Formula	Space group	Method	Result
CuRhS4Sn	Imma, orthorhombic	r²SCAN	static dielectric constant 14
AgCu7	C2/m, monoclinic	r²SCAN	colour CIELAB (L*) 86; colour CIELAB (a*) 1